Simulation summary

We ran DFT (r2SCAN) on Mg4RhPtIn2 in P-6m2 and found that its energy above hull is 23 meV/atom, its cohesive energy is 3.35 eV/atom, its states at Fermi level is 0.47 per eV per atom, its unenhanced Sommerfeld coefficient is 8.88 mJ/(mol K²), its density is 6.68 g/cm³ and its formation energy with spin-orbit coupling is -0.501 eV/atom.
We ran DFT (r2SCAN) on Ta3Co5 in Cmcm and found that its energy above hull is 47 meV/atom, its cohesive energy is 6.05 eV/atom, its states at Fermi level is 0.52 per eV per atom, its unenhanced Sommerfeld coefficient is 9.84 mJ/(mol K²), its density is 13.06 g/cm³ and its formation energy with spin-orbit coupling is -0.117 eV/atom.
We ran DFT (r2SCAN) on AgZn3 in Pmm2 and found that its energy above hull is 8 meV/atom, its cohesive energy is 1.85 eV/atom, its states at Fermi level is 0.21 per eV per atom, its unenhanced Sommerfeld coefficient is 2.00 mJ/(mol K²) and its density is 8.50 g/cm³.
When K3Ce2HgS6 in C2/m is calculated with r2SCAN+rVV10, the energy above hull is 40 meV/atom, the cohesive energy is 4.20 eV/atom, the states at Fermi level is 0.89 per eV per atom, the unenhanced Sommerfeld coefficient is 25.3 mJ/(mol K²), the density is 4.10 g/cm³ and the formation energy with spin-orbit coupling is -1.643 eV/atom.